First-principles data

Ba₂LiNaF₆ (R3̄) was studied in PBEsol, where its unit cell volume (hexagonal axes, 30 atoms) equals 416.4 Å³.
Within PBEsol, ZnMn₄SSeTe₃ (Cm) (remark: not the ground state) is found to have a unit cell volume of 528.8 Å³ and a number of atoms in the cell of 20.
Within PET-OMat-S (machine-learned potential), Ru₅Si (Cmmm) is found to have a volume of the unit cell of 164.2 Å³, a number of atoms in the cell of 12 and a volume per atom of 13.68 Å³.
Within PBEsol, Mo₂LaSiGeC (P4mm) is found to have a cell volume (Z = 1) of 97.64 Å³ and a volume per atom of 16.27 Å³.
Al₅Rh₄Nb (P4/mmm) was studied in r²SCAN, where its cell volume V equals 138.9 Å³ and its number of formula units Z equals 1.
Within PBEsol, TiCdBr₆ (R3̄) is found to have a unit-cell volume (hexagonal axes, Z = 3) of 649.5 Å³.
Within PBEsol, ScGe (Cmcm) is found to have a cell volume V (Z = 4) of 148.6 Å³ and a volume per atom of 18.57 Å³.
anticotunnite Na₂S was studied in r²SCAN, where its volume of the unit cell (12 atoms) equals 252.7 Å³.
Within r²SCAN, Li2AuSb (F-43m) is found to have a volume of the unit cell (Z = 4) of 280.3 Å³.
Within MEAM (force field), Y3Pd4 (R-3) is found to have a cell volume V (hexagonal axes, 42 atoms) of 851.2 Å³ and a volume per atom of 20.27 Å³.
Within PET-MAD-S 1.6 (machine-learned potential), Sr2HfTiO6 (Fm-3m) is found to have a unit cell volume (40 atoms) of 515.6 Å³ and a volume per atom of 12.89 Å³.
MnCuP (Pnma) was studied in r²SCAN, where its unit cell volume equals 161.4 Å³, its number of atoms in the cell equals 12 and its volume per atom equals 13.45 Å³.
CuNa₂Cs₃As₂ (P6₃/mmc) was studied in r2SCAN+rVV10, where its volume of the unit cell (16 atoms) equals 543.8 Å³.
HfBeB (Pmmm) was studied in r2SCAN+rVV10, where its unit cell volume equals 67.32 Å³ and its number of formula units Z equals 2.
ZnCaAsH (P3m1) was studied in r²SCAN, where its unit-cell volume (4 atoms) equals 67.72 Å³ and its volume per atom equals 16.93 Å³.
BiIr₂SbSe₂ (P2₁) was studied in r²SCAN, where its cell volume equals 249.0 Å³ and its number of atoms in the cell equals 12.